Experiment gives ZrCo2 (Fd-3m) a density of 8.46 g/cm³. C15 ZrCo2 (Fd-3m) was studied in r2SCAN, where its formation energy relative to the convex hull equals 34 meV per atom, its E_coh per atom equals 5.26 eV/atom, its DOS(EF) equals 0.63 per eV per atom, its Sommerfeld constant without mass enhancement equals 4.44 mJ/(mol K²) and its mass per unit volume equals 8.29 g cm⁻³.